DFT results

With r²SCAN+rVV10, we obtain for the P6_3/mmc Mg(10-10)/I4_1md NbAs(101) interface, lattice match 3 a W_sep of 1.85 J/m², a shortest nearest-neighbour distance across the interface of 2.54 angstrom and a contact potential difference Φ(Mg) − Φ(NbAs) of -0.740 eV.
With r²SCAN+rVV10, we obtain for the R-3m Bi2Te2Se(0001)/P-3m1 Ag2BaS2(0001) interface a W_sep of 0.517 J/m², a shortest nearest-neighbour distance across the interface of 2.85 angstrom and an interfacial dipole shift of -0.472 eV.
With r²SCAN+rVV10, we obtain for the P6_3/mcm Hf5Ge3(10-10)/Fm-3m ThN(100) interface a W_sep of 2.48 J/m², a shortest nearest-neighbour distance across the interface of 2.18 angstrom and a contact potential difference Φ(Hf5Ge3) − Φ(ThN) of 1.40 eV.
Calculations on the Ir(111)–Sn-terminated CaSnO3(010) interface with r²SCAN+rVV10 (remark: this method failed a lab check: a work of adhesion's change between two substrates) yield a W_sep of 2.24 J/m², a metal–substrate work of adhesion Wa (not exceeding 2σ_metal) of 2.24 J/m² and an equilibrium wetting angle θeq of 103 °.
Calculations on the I4/mmm TiGa3(001)/Pm-3m VTc(100) interface with r²SCAN+rVV10 yield a W_sep of 4.61 J/m², a shortest nearest-neighbour distance across the interface of 2.47 angstrom and a contact potential difference Φ(TiGa3) − Φ(VTc) of 0.18 eV.
Calculations on the R-3c Ba3W2O9(01-12)/Ama2 Sr2GeSe4(010) interface with r²SCAN+rVV10 yield a W_sep of 0.87 J/m², a shortest nearest-neighbour distance across the interface of 2.43 angstrom and an interfacial dipole shift of -0.39 eV.
Calculations on the Fm-3m MgO(100)/P4/nmm SnO(001) interface with r²SCAN+rVV10 yield a W_sep of 0.286 J/m², a shortest nearest-neighbour distance across the interface of 3.53 angstrom and an interfacial dipole shift of -0.331 eV.
Calculations on Ag(001) on LiGaO2(010) (β-NaFeO2 structure) with r²SCAN+rVV10 (remark: this method failed a lab check: a work of adhesion's change between two substrates) yield a W_sep of 0.91 J/m², a metal–substrate work of adhesion Wa (not exceeding 2σ_metal) of 0.91 J/m² and an equilibrium wetting angle θeq of 107 °.
Calculations on the Fd-3m ZnGa2O4(110)/Pbam Bi2Al4O9(100) interface with r²SCAN+rVV10 yield a W_sep of 1.26 J/m², a shortest nearest-neighbour distance across the interface of 1.86 angstrom and an interfacial dipole shift of 1.14 eV.
With r²SCAN+rVV10, we obtain for the P2_12_12_1 KAs(010)/F-43m InP(110) interface a W_sep of 0.50 J/m², a shortest nearest-neighbour distance across the interface of 2.78 angstrom and an interfacial dipole shift of -2.33 eV.
With r²SCAN+rVV10, we obtain for the Fm-3m Rb2Se(110)/C2/m Ga2O3(100) interface a W_sep of 0.761 J/m², a shortest nearest-neighbour distance across the interface of 2.53 angstrom and an interfacial dipole shift of -1.77 eV.
With r²SCAN+rVV10, we obtain for the P6_3/mmc Os(0001)/P-3m1 Ge2As2Te5(0001) interface (remark: this method failed a lab check: work of separation) a W_sep of 1.77 J/m².
With r²SCAN+rVV10, we obtain for the P6_3/mcm Y5Si3(0001)/Pnma GeS(100) interface (remark: this method failed a lab check: work of separation) a W_sep of 2.45 J/m².
Calculations on P6/mmm YGa2(0001) on P-3m1 Ge2As2Te5(0001), fit 2 with r²SCAN+rVV10 (remark: this method failed a lab check: work of separation) yield a W_sep of 2.32 J/m².
With r²SCAN+rVV10, we obtain for the Pc Ag2ZnSiS4(010)/I4/mmm Bi2O2Se(101) interface a W_sep of 0.536 J/m², a shortest nearest-neighbour distance across the interface of 1.94 angstrom and an interfacial dipole shift of 1.60 eV.
With r²SCAN+rVV10, we obtain for the C2/m TaAs2(20-1)/I4/mmm WSi2(001) interface a W_sep of 2.31 J/m², a shortest nearest-neighbour distance across the interface of 2.37 angstrom and a contact potential difference Φ(TaAs2) − Φ(WSi2) of 0.54 eV.